First-principles data

HSE06 with spin–orbit coupling predicts that CB electrons in BaGa₄O₇ [Pmn2₁] has a Seebeck coefficient at 600 K (doping 1e+18 per cm³) of -452 μV/K, a Seebeck coefficient at 600 K (doping 1e+19 per cm³) of -258 μV/K and a Seebeck coefficient at 600 K (doping 1e+20 per cm³) of -97 μV/K.

HSE06 gives Na2ZnCoF7 [Imma] a calculated band gap of 3.38 eV.

r2SCAN gives Na₂ZnGa₃F₁₂ [P-1] a root-mean-square Fermi velocity of 7.47 10⁵ m/s, a plasma frequency along a of 2.71 eV, a plasma frequency along b of 2.83 eV and a plasma frequency along c of 2.81 eV.

HSE06 predicts that NaGaSe₂ [P-3m1] has a mean electron effective mass of 0.38 electron masses.

In experiments on unstrained V2AlC (MAX phase, P63/mmc), the band gap is 0 eV (a metal, no gap). PBEsol predicts that V2AlC MAX phase [P63/mmc] (-3% uniaxial strain along [11-20]) has a calculated band gap of 0.00 eV.

r2SCAN with spin–orbit coupling gives As₅Te₇I [Cm] (remark: The undoped crystal's own electrons and holes change the coefficient by 10 μV/K or more up to 10¹⁹ per cm³ at 600 K and up to 10²⁰ at 900 K, and the second set's often at heavier doping and lower temperature too. Those values, of which some even have their sign reversed, hang on the gap, and on giving electrons and holes the same relaxation time. r2SCAN usually makes a gap too narrow. HSE06 gives these bands a gap of 0.57 eV) a undoped Seebeck coefficient (third, 900 K) of -118 μV/K.

r2SCAN gives GdFe5P3 [Pnma] a largest spin moment within a sphere of 7.02 μB, a mean spin splitting in the top 1 eV of filled states of 0.023 eV, a mean spin splitting in the bottom 1 eV of empty states of 0.015 eV and a best other order less best altermagnet of 31 meV per magnetic atom.

HSE06 predicts that the (1 0 0) facet of CaMgGa₂Al [I-4m2] (10.6-Å-thick slab) has a calculated band gap of 0.00 eV.

r2SCAN predicts that Rh6In2Sn3B2 [P-62m] has a calculated band gap of 0.00 eV.

r2SCAN predicts that V₈Ga [I4/mmm] has a nearest neighbours (V–V) of 2.53 Å and a nearest neighbours (V–Ga) of 2.64 Å.

r2SCAN gives La(CN₂)F [P2₁/m] (at 300 kelvin) a lattice thermal conductivity within one 100 nm grain (a) of 2.4 W/(m K), a lattice thermal conductivity within one 100 nm grain (b) of 2.8 W/(m K) and a lattice thermal conductivity within one 100 nm grain (c) of 2.4 W/(m K).

r2SCAN gives Ni₃Co₃S₈ [R-3m] a plasma frequency of 2.99 eV, a rms Fermi velocity of 3.25 ×10⁵ m/s, a resistivity times mean free path of 18.9 ×10⁻¹⁶ Ω m², a lowest plasma frequency of 2.97 eV, a highest plasma frequency of 3.03 eV and a resistivity times mean free path along best axis of 18.5 ×10⁻¹⁶ Ω m².

r2SCAN+U gives LaW₈O₂₄ [I4/mmm] a net magnetic moment of 0.00 μB per atom.

PBEsol gives Sr3TiAl2O9 [P-3m1] (-1% biaxial strain in the (0001) plane) a lowest optical phonon at the zone centre (negative if imaginary) of 126.3 cm⁻¹.

r2SCAN predicts that YFe₂GeC [Cmcm] has a formation energy of -0.38 eV per atom.

r2SCAN+rVV10 gives tin-119 Mössbauer spectra of Rb₂Sc₂SnS₆ [C2/m] an isomer shift against CaSnO3 or SnO2 (Sn) of 1.04 mm/s, a quadrupole splitting (Sn) of 0.15 mm/s, a field gradient Vzz (Sn) of -1.75 ×10²¹ V/m² and a field gradient's asymmetry (Sn) of 0.45.

r2SCAN predicts that the (10-10) facet of Zr₂TlC MAX phase (top layer Tl (out of Zr₂Tl), then 2 Zr (out of Zr₂Tl) and 2 C) has a surface energy of 1.70 J/m².

r2SCAN+rVV10 gives Ni₂VTeSe₂ [P2₁/m] an elastic constant (C44) of 39.6 GPa, an elastic constant (C55) of 20.9 GPa, an elastic constant (C66) of 18.5 GPa, an elastic constant (C15) of 4.8 GPa, an elastic constant (C25) of 4.9 GPa and an elastic constant (C35) of 26.5 GPa.

PBEsol gives HfAuAl [P63/mmc] an elastic constant C33 of 141.6 GPa, an elastic constant C44 of 65.19 GPa, a Poisson's ratio (Hill average) of 0.325, a longitudinal speed of sound in a polycrystal of 4.146 km/s, a transverse speed of sound in a polycrystal of 2.113 km/s and an elastic Debye temperature of 270.9 K.

r2SCAN+rVV10 predicts that Au₂RuO₆ [P2₁/c] has a largest atomic moment of 0.61 μB, a magnetisation of 0.00 T, a size of the spin polarisation at Fermi level of 0.00 % and a lead of parallel spins over the best other order of -22 meV per magnetic atom.

HSE06 with r2SCAN's spin-orbit shift gives the 2D heterostructure GaS/MgAl₂Se₄ a calculated lower sheet's gap of 2.10 eV and a calculated upper sheet's gap of 3.30 eV.

r2SCAN+U predicts that Li₃Ni₂OsO₆ [C2/m] has a mean electron effective mass of 1.90 electron masses.

r2SCAN gives V₂CoPd₆ [Fmmm] a states at the Fermi level per eV per atom of its element (V 3d) of 1.18, a states at the Fermi level per eV per atom of its element (Co 3d) of 0.91 and a states at the Fermi level per eV per atom of its element (Pd 4d) of 0.33.

PBEsol+DMFT gives Cr₃NbHf₂N₆ [P3m1] a largest lasting moment of a d shell in the paramagnet of 2.769 μB and a largest instantaneous moment of a d shell of 3.029 μB.

HISS predicts that CoPt₃Ni₄ [Imm2] (biaxially strained by -1% in the (100) plane) has a calculated band gap of 0.00 eV.

PBEsol gives CaCd₂Ga₂N₄ [Cm] (lattice fixed to that of CaMg₂Ga₂N₄) (remark: doubtful) a mean electronic relative permittivity of 7.995 and a long-wavelength refractive index (mean over directions) of 2.828.

r2SCAN gives Ti3FeRu4 [P4/mmm] a nearest neighbours (Fe–Ru) of 2.62 Å and a nearest neighbours (Ti–Ru) of 2.62 Å.

PET-MAD-S 1.6 (machine-learned potential) predicts that NiAs-type MgTe (biaxially strained by +1% in the (0001) plane) has an energy relative to the unstrained cell of 1.821 meV/atom and a mean in-plane stress, positive in tension of 1.097 GPa.

r2SCAN+U predicts that MnSeO₄ [Pnma] has a distance to the next valence band of its spin of 0.05 eV.

r2SCAN predicts that YNi₄Rh [Cmmm] has a mean Bader basin volume (Y) of 14.2 Å³, a mean Bader basin volume (Ni) of 12.7 Å³ and a mean Bader basin volume (Rh) of 18.6 Å³.

r2SCAN gives Ba3Ga3As [Imm2] a volume of 31.6 Å³ per atom.

r2SCAN gives Ga substituting for Al in NbRu2Al [Fm-3m] (1 in 8) a substitution energy of 0.63 eV.